Simulation summary

Crystal  Space group  System  Method  Remark  Result
C2/m TaSb2(20-1) on P-6m2 WC(10-10)  -  -  r2SCAN+rVV10  -  ideal work of separation 2.20 J/m²; shortest interatomic distance across the interface 2.12 angstrom; work function of the film minus that of the substrate -0.60 eV
rhombohedral Ni<sub>2</sub>RhSn<sub>4</sub>  R-3m  -  r2SCAN meta-GGA  -  mean Bader atomic volume of nickel 14.6 Å3; mean Bader atomic volume of rhodium 19.8 Å3; mean Bader atomic volume of tin 20.7 Å3
orthorhombic Nd<sub>2</sub>ZrSe<sub>5</sub>  Pnma  -  r2SCAN meta-GGA  -  elastic shear modulus 37.0 GPa; modulus of elasticity 94.8 GPa; Poisson's coefficient ν 0.28; ρ<sub>calc</sub> 6.52 g/cm³; inverse volume compressibility 70.8 GPa; universal anisotropy index (5G_V/G<sub>R</sub> + K<sub>V</sub>/K<sub>R</sub> − 6) 0.23
orthorhombic In<sub>4</sub>Se<sub>3</sub>  Pnnm  P incorporated on the Se sublattice, Wyckoff site 4g, x = 0.35, y = 0.1, z = 0  HSE06 hybrid DFT  -  (0/-) acceptor level above the valence band 0.00 eV; (0/-) acceptor level below the conduction band 0.60 eV
monoclinic MgCdO<sub>2</sub>  Cm  -  r2SCAN meta-GGA  signs depend on the cell's orientation  electro-optic tensor element r<sub>62</sub> 0.73 pm/V; electro-optic tensor element r<sub>13</sub> -0.59 pm/V; electro-optic tensor element r<sub>51</sub> -0.37 pm/V; electro-optic tensor element r<sub>33</sub> 0.14 pm/V
rhombohedral ZnIrF<sub>6</sub>  R-3  -  r2SCAN shifted to the HSE06 gap  -  ordinary-ray index of refraction at a wavelength of 589 nm 1.81; refractive index n in the crystallographic c direction at λ = 589 nm 2.11
tetragonal LaCrFeC<sub>2</sub>  I-4m2  -  r2SCAN meta-GGA  -  mean energy of the filled iron 3d states measured from the Fermi level -2.66 eV; 2p-projected electron count per C site in the occupied bands 3.3; mean energy of the filled carbon 2p states measured from the Fermi level -3.90 eV
Mn2O(PO4)2  Pnma  -  r2SCAN+U  -  average partial charge on manganese by Bader partitioning 2.09 e; average partial charge on phosphorus by Bader partitioning 3.88 e; average partial charge on oxygen by Bader partitioning -1.33 e
LaRuGa  P4/nmm  -  r2SCAN meta-GGA  -  magnitude of e²qQ/h at the Ru site 127 MHz; maximum ruthenium nuclear quadrupole resonance (NQR) frequency 38.0 MHz; electric field gradient (EFG) V<sub>zz</sub> at gallium nuclei -0.90 ×10²¹ V/m²; asymmetry parameter η of the Ga EFG tensor 0.00; magnitude of e²qQ/h at the Ga site 3.72 MHz; maximum gallium nuclear quadrupole resonance (NQR) frequency 1.86 MHz
C2H9N11O8  C2/c  at 0.5 GPa  rVV10  doubtful: two programs disagree under rVV10  harmonic mean of the directional hole effective masses 5.514 m0
Tl2US3  P2_1/m  -  r2SCAN+rVV10  -  3p-projected electron count per S site in the occupied bands 4.5; occupied S 3p band center relative to the valence band maximum -2.89 eV
ScCuGa  P63/mmc  -  r2SCAN meta-GGA  -  4p-projected electron count per Ga site in the occupied bands 2.8; mean energy of the filled gallium 4p states measured from the Fermi level -2.49 eV
tetragonal ThSiS  I4/mmm  -  HSE06 hybrid DFT  -  computed VBM–CBM gap 0.00 eV
rhombohedral Sc<sub>2</sub>Te<sub>3</sub>  R-3  n-type carriers  r2SCAN+SOC  The undoped crystal's own electrons and holes change the coefficient by 10 μV/K or more up to 10¹⁹ per cm³ at 300 K, up to 10²⁰ at 600 K and up to 10²⁰ at 900 K, and the second set's often at heavier doping and lower temperature too. Those values, of which some even have their sign reversed, hang on the gap, and on giving electrons and holes the same relaxation time. r2SCAN usually makes a gap too narrow. HSE06 gives these bands a gap of 0.56 eV  S (300 K, doping 1e+18 cm⁻³) -139 μV K⁻¹; S (300 K, doping 1e+19 cm⁻³) -458 μV K⁻¹; S (300 K, doping 1e+20 cm⁻³) -273 μV K⁻¹; S (300 K, doping 1e+21 cm⁻³) -77 μV K⁻¹
monoclinic SrY<sub>3</sub>Fe<sub>4</sub>O<sub>12</sub>  Pm  -  r2SCAN+U  -  plasma frequency 1.62 eV; root-mean-square Fermi velocity 2.80 ×10⁵ m/s; resistivity–mean free path product (ρλ) 53.9 ×10⁻¹⁶ Ω m²; lowest Drude plasma frequency 0.67 eV; ω<sub>p</sub>,max 2.58 eV; figure of merit ρλ along the optimal transport axis 22.0 ×10⁻¹⁶ Ω m²
β-Rb<sub>2</sub>CO<sub>3</sub>  -  -  r2SCAN meta-GGA  -  electron Fröhlich coupling constant 4.78; stabilisation energy of the electron polaron 160 meV; electron polaron effective mass 2.1 m0; mean polar LO phonon energy 31 meV
monoclinic Hg<sub>2</sub>GaCl  P2<sub>1</sub>/m  -  r2SCAN+rVV10  -  magnitude of e²qQ/h at the Cl site 3.31 MHz; maximum chlorine nuclear quadrupole resonance (NQR) frequency 1.66 MHz
RbZn4(BO3)3  P2/c  F on O's site, site 4g at 0.04 0.25 0.89, in the growth that favours it most  r2SCAN with HSE06 band edges  further charges may be stable  formation energy with the Fermi level at midgap 0.44 eV
tetragonal Co<sub>2</sub>TiIn  P4/mmm  -  r2SCAN meta-GGA  -  compression modulus 138 GPa
Sb_Si at the IrSi(001)/Si(111) interface  -  impurity sheet density 1.3×10¹⁴ cm⁻²  r2SCAN meta-GGA  the contact is strongly strained; the reference site may not be converged; an idealized interface; this method failed its lab check  impurity energy at the interface relative to the Si interior -0.80 eV; bulk-to-interface segregation energy ΔE<sub>seg</sub> (IrSi bulk reference) -0.55 eV; relative solute energy in bulk IrSi (solute in bulk Si taken as zero) -0.25 eV
tetragonal Cs<sub>2</sub>PtO<sub>2</sub>  I4/mmm  -  r2SCAN+rVV10  -  Pt spin moment magnitude (with SOC) 0.67 μB; O spin moment magnitude (with SOC) 0.44 μB
pseudowollastonite-type SrSiO<sub>3</sub>  -  interstitial H  derived from the study of a defect (r2SCAN, against HSE06's band edges), and from the study of self-trapping (r2SCAN, with the carrier's self-interaction removed)  -  energy change on substituting a proton for a hole -1.19 eV
triclinic GaAlBi  P-1  -  r2SCAN meta-GGA  -  formation energy 0.14 eV atom⁻¹
tetragonal LaNiO<sub>2</sub>  P4/mmm  -1% isotropic strain within the (100) plane  r2SCAN meta-GGA  doubtful  strain energy 2.516 meV/atom; mean biaxial stress (tension positive) -3.149 GPa
cubic LaNi<sub>2</sub>(100) deposited on cubic MgTe<sub>2</sub>(100)  -  -  r2SCAN+rVV10  this method failed a lab check: work of separation  ideal work of separation 3.00 J/m²
monoclinic Tl<sub>2</sub>Co<sub>3</sub>F<sub>8</sub>  C2/m  -  r2SCAN+U+rVV10  -  exfoliation energy normalised by in-plane area 20.7 meV/Å^2; E<sub>exf</sub> 54 meV/atom; exfoliation energy without layer relaxation 25.0 meV/Å^2
monoclinic KNa<sub>7</sub>Pb<sub>2</sub>O<sub>7</sub>  P2<sub>1</sub>/c  -  r2SCAN meta-GGA  -  n-type DOS effective mass 1.2 m0; N<sub>c</sub> at room temperature 3.2e+19 cm^-3; energy offset of the second conduction band from the first 0.46 eV; effective mass of a hole (m*<sub>h</sub>) 35 m0; m<sub>dh</sub>* 11 m0; N<sub>v</sub> at room temperature 8.8e+20 cm^-3
orthorhombic Ce<sub>2</sub>SiO<sub>4</sub>Se  Pbcm  -  r2SCAN+U  -  5d-projected electron count per Ce site in the occupied bands 1.3; occupied Ce 5d band center relative to the valence band maximum -4.51 eV; 4f-projected electron count per Ce site in the occupied bands 1.2; occupied Ce 4f band center relative to the valence band maximum -0.31 eV; 3p-projected electron count per Si site in the occupied bands 0.8; occupied Si 3p band center relative to the valence band maximum -6.56 eV
LaCuAs2  I4/mmm  -  r2SCAN meta-GGA  -  electric field gradient (EFG) V<sub>zz</sub> at lanthanum nuclei 0.85 ×10²¹ V/m²; asymmetry parameter η of the La EFG tensor 0.00; magnitude of e²qQ/h at the La site 4.24 MHz; maximum lanthanum nuclear quadrupole resonance (NQR) frequency 0.909 MHz; electric field gradient (EFG) V<sub>zz</sub> at copper nuclei 0.92 ×10²¹ V/m²; asymmetry parameter η of the Cu EFG tensor 0.00
Sr4AuCd3  Pmm2  -  SCAN+rVV10  doubtful: it includes the strain energy of another functional's geometry  formation energy -0.50 eV atom⁻¹
rhombohedral NaBa<sub>3</sub>TaO<sub>6</sub>  R-3c  N incorporated on the O sublattice, defect formation energy minimized over growth conditions  r2SCAN with HSE06 band edges  further charges may be stable  formation energy with the Fermi level at midgap 1.57 eV
triclinic YPtAg  P-1  -  r2SCAN meta-GGA  -  electric field gradient (EFG) V<sub>zz</sub> at yttrium nuclei -2.93 ×10²¹ V/m²; asymmetry parameter η of the Y EFG tensor 0.98; electric field gradient (EFG) V<sub>zz</sub> at silver nuclei -3.33 ×10²¹ V/m²; asymmetry parameter η of the Ag EFG tensor 0.74